Compound & Symmetry & Theory & Electronic density of states N(E_F) with SO coupling [per eV per atom] \\
\hline
Ga5 Ir3 & P-4n2, No. 118 & r2SCAN & 0.06 \\
Ge1 La2 Pt4 Sn3 & P-4m2, No. 115 & r2SCAN & 0.51 \\